Computed values

Within DFT (r2SCAN), TiTa3W4 intermetallic (Immm, No. 71) (remark: metallic, and in good metals electrons carry most of the heat) is found to have a ratio of bulk modulus to shear modulus of 3.13, a v_l of 4.53 km s⁻¹, a v_t of 2.14 km s⁻¹, an average sound velocity of 2.41 km s⁻¹, a Debye temperature of 281 K and a minimum lattice thermal conductivity of 0.75 W/mK.

Within r2SCAN+rVV10, hafnium tin chloride (HfSnCl6) (P-31c, No. 163) is found to have a cell volume per atom of 29.1 Å3/atom.

Within r2SCAN shifted to the HSE06 gap + spin-orbit coupling, Pb4SBr6 (Cm, No. 8) is found to have a theoretical absorption edge offset above E_g of 0.13 eV, a lowest photon energy with direct absorption coefficient α_dir ≥ 10 μm⁻¹ of 3.10 eV, a direct optical absorption coefficient α at λ = 589 nm of 0.00 per μm and an ideal PCE at 0.5 μm absorber thickness (direct transitions only) of 9.5 %.

Within DFT (r2SCAN), strontium ruthenium germanide (Sr3Ru4Ge4) (I-43m, No. 217) is found to have an average Bader volume of Sr of 18.9 Å^3, an average Bader volume of Ru of 20.5 Å^3 and an average Bader volume of Ge of 22.5 Å^3.

Zn2In intermetallic (P63/mmc, No. 194) was studied in DFT (r2SCAN), where its lightness in the CIE L*a*b* color space equals 94, its color coordinate a* equals 1, its b* (CIELAB color) equals -1 and its colour coordinate C* (CIELAB) equals 1.

Within DFT (r2SCAN), hafnium ruthenium antimonide (Hf2Ru3Sb2) (R3m, No. 160) is found to have a hole Fröhlich parameter α_h of 0.255, a binding energy of the hole polaron of 7.9 meV, a hole-polaron mass m_pol of 0.42 mₑ and a ⟨ħω_LO⟩ of 31 meV.

barium zinc molybdenum nitride (Ba2ZnMoN4) (Pmmn, No. 59) was studied in r2SCAN shifted to the HSE06 gap, where its theoretical absorption edge offset above E_g equals 0.05 eV, its lowest photon energy with direct absorption coefficient α_dir ≥ 10 μm⁻¹ equals 3.76 eV, its direct optical absorption coefficient α at λ = 589 nm equals 0.00 per μm and its ideal PCE at 0.5 μm absorber thickness (direct transitions only) equals 16.8 %.

Within hybrid DFT (HSE06), rubidium calcium manganese chloride (Rb3CaMn2Cl9) (P-3m1, No. 164) is found to have a maximum absolute site-projected moment within Mn spheres of 4.46 Bohr magnetons.

FeCu2Zn8 (C2/m) was studied in DFT (r2SCAN), where its average Bader volume of Fe equals 13.0 Å^3, its average Bader volume of Cu equals 13.0 Å^3 and its average Bader volume of Zn equals 13.1 Å^3.

HfSeH2 (R3m, No. 160) was studied in vdW-DF3-opt1, where its CBM effective mass equals 0.31 mₑ.

terbium cobalt silicide (TbCoSi) (P4/nmm, No. 129) was studied in DFT (r2SCAN), where its plasma frequency ω_p equals 2.27 eV, its root-mean-square Fermi velocity equals 2.93 ×10⁵ m/s, its interconnect figure of merit ρλ equals 31.6 ×10⁻¹⁶ Ω m², its minimum plasma frequency equals 1.71 eV, its highest plasma frequency ω_p in any direction equals 2.50 eV and its electrical resistivity times electron mean free path (ρ·λ) for transport along the best axis equals 26.5 ×10⁻¹⁶ Ω m².

Electrons in CuGaSnSe4 (I-4) was studied in HSE06 + spin-orbit coupling, where its (S²σ/τ)_max at room temperature equals 5.3 ×10¹⁰ W/(m K² s), its (S²σ/τ)_max at T = 600 K equals 18 ×10¹⁰ W/(m K² s) and its (S²σ/τ)_max at T = 900 K equals 33 ×10¹⁰ W/(m K² s).

Within r2SCAN+rVV10, rubidium manganese phosphide (RbMnP) (P4/nmm, No. 129) is found to have a ΔE to next VB (same spin) of 0.00 eV.

Sr2LaRhO6 (P21/c) was studied in DFT (r2SCAN), where its magnitude of the La quadrupole coupling constant equals 15.0 MHz, its highest-frequency La NQR line equals 3.13 MHz, its zz component of the Rh electric-field-gradient tensor in its principal axis system equals 7.90 ×10²¹ V/m² and its quadrupole asymmetry parameter for rhodium equals 0.62.

A substitutional Cl impurity at the F site (site 1 of 2) in tungsten mercury thallium fluoride (WHg2TlF6) (Immm, No. 71) (1 out of 18) was studied in DFT (PBEsol), where its mean density of states in a window of roughly ±0.4 eV centred on E_F equals 0.791 states/eV per atom.

Within r2SCAN+rVV10, nitronium nitrate (N2O5) (P63/mmc) is found to have a splitting of the top two valence bands of 0.00 eV.

CaAu6In intermetallic (Pm-3, No. 200) was studied in DFT (r2SCAN), where its cell volume per atom equals 19.6 Å3/atom.

Th6Mg23 intermetallic (Fm-3m, No. 225) was studied in DFT (r2SCAN), where its reflectivity at 450 nm equals 69 %, its reflectivity at 550 nm equals 77 %, its reflectivity at 633 nm equals 77 % and its reflectivity at 650 nm equals 78 %.

strontium calcium sulfide (SrCaS6) (C2, No. 5) was studied in DFT (r2SCAN), where its density equals 2.79 g/cm3.

barium iron oxide (Ba3FeO4) (R-3c, No. 167) was studied in r2SCAN+U, where its ⟨q_Bader⟩(Ba) equals 1.51 e, its ⟨q_Bader⟩(Fe) equals 1.12 e and its ⟨q_Bader⟩(O) equals -1.41 e.

Zn5CdS2Se4 (P1, No. 1) was studied in DFT-LDA, where its CBM effective mass equals 0.10 mₑ.

Within DFT (r2SCAN), SrCaPd2 intermetallic (P4/mmm, No. 123) is found to have a B_0 of 53 GPa.

Within r2SCAN+U+rVV10, Ti2Br3Cl3 (Pm, No. 6) is found to have an energy above the convex hull of 28 meV atom⁻¹ and a density of 3.41 g/cm3.

the Al0.5625Ga0.4375As0.9375Sb0.0625/GaAs heterojunction, strained to In0.875Al0.125P (001) was studied in HSE06 + spin-orbit coupling, where its CBO (GaAs − Al0.5625Ga0.4375As0.9375Sb0.0625) equals -0.490 eV, its VBO (Al0.5625Ga0.4375As0.9375Sb0.0625 − GaAs) equals -0.257 eV, its theoretical band gap of Al0.5625Ga0.4375As0.9375Sb0.0625 equals 1.579 eV and its theoretical band gap of GaAs equals 0.831 eV.